Calculated properties

Crystal & Space group & System & Theory & Spread of the adsorption energy of N over BEEF-vdW's ensemble [eV] & Spread of the adsorption energy of O over BEEF-vdW's ensemble [eV] & Spread of the adsorption energy of N less that of O over BEEF-vdW's ensemble [eV] \\
\hline
Fe2CoIr & Fm-3m & (110) surface, slab: large & the study of adsorption in BEEF-vdW (on RPBE's structures) & 0.31 & 0.24 & 0.22 \\